| crystal | space group | system | functional | result |
|---|---|---|---|---|
| (011)-oriented LaB$_{2}$O$_{4}$Cl surface | No. 2 | top layer O, then BO | r2SCAN meta-GGA | surface relaxation Δz of the outer O atoms (relative to the slab center, outward positive) -0.23 Å |
| (110)-oriented MnLaSbO surface | No. 129 | top layer a half layer of MnO, then LaSb | r2SCAN meta-GGA | surface relaxation Δz of the outer Mn atoms (relative to the slab center, outward positive) -0.12 Å; surface relaxation Δz of the outer O atoms (relative to the slab center, outward positive) -0.40 Å |
| (0001)-oriented 1T-NiTe$_{2}$ surface | - | top layer Te, then Ni | r2SCAN+rVV10 | surface relaxation Δz of the outer Te atoms (relative to the slab center, outward positive) -0.01 Å |
| (10$\bar{1}$7)-oriented NiLa$_{2}$Ba$_{2}$Te$_{2}$O$_{12}$ surface | No. 148 | top layer a half layer of O, then O | r2SCAN+U | surface relaxation Δz of the outer O atoms (relative to the slab center, outward positive) -0.18 Å |